When LaCa₂Se₃ (Immm) is calculated with r²SCAN+SOC, the cell volume (12 atoms) is 322.9 Å³ and the volume per atom is 26.91 Å³. When D019 Ir₃W is calculated with r2SCAN, the cell volume (Z = 2) is 116.2 Å³ and the volume per atom is 14.53 Å³. When CdPdScBa (R3m) is calculated with HSE06, the cell volume (hexagonal axes) is 359.0 Å³ and the number of formula units Z is 3. We ran PBEsol on BaCoFeAs2 (I-4m2) and found that its cell volume (Z = 2) is 189.4 Å³. When MgSiPAs (I2₁2₁2₁) is calculated with r²SCAN+D3(BJ), the cell volume (Z = 4) is 347.7 Å³. When Al₄Ga₃InP₈ (R3m) is calculated with r2SCAN, the cell volume (hexagonal axes, 48 atoms) is 1008 Å³ and the volume per atom is 21.01 Å³. We ran SevenNet-l3i5 (machine-learned potential) on V3W (P4/mmm) and found that its cell volume is 56.24 Å³, its number of atoms in the cell is 4 and its volume per atom is 14.06 Å³. We ran r2SCAN on LuSe₂ (C2/m) and found that its cell volume (Z = 4) is 322.6 Å³. When Zr2Pt2GaBi (I-42d) is calculated with PET-OMAD-S (machine-learned potential), the cell volume is 501.9 Å³, the number of atoms in the cell is 24 and the volume per atom is 20.91 Å³. When ZnRh₃ (P4/mmm) is calculated with HSE06, the cell volume (Z = 1) is 54.12 Å³. When phenacite-type trigermanium tetranitride is calculated with PBEsol, the cell volume is 173.0 Å³ and the number of atoms in the cell is 14. When Pb₄S₃Te (Cmmm) is calculated with HSE06, the cell volume is 456.8 Å³, the number of formula units Z is 2 and the volume per atom is 28.55 Å³. We ran r2SCAN on Ta2Co2Al (P4/mbm) and found that its cell volume is 144.0 Å³, its number of formula units Z is 2 and its volume per atom is 14.40 Å³. We ran r²SCAN+rVV10 on V₄SiSb₂ (I4/mcm) and found that its cell volume is 467.0 Å³, its number of formula units Z is 4 and its volume per atom is 16.68 Å³. We ran SevenNet-l3i5 (machine-learned potential) on Sn₃GeO₈ (Immm) and found that its cell volume is 285.7 Å³ and its number of atoms in the cell is 24. We ran PET-OMat-S (machine-learned potential) on Pt₆SiGe (I4̄2m) and found that its cell volume is 245.4 Å³ and its number of atoms in the cell is 16.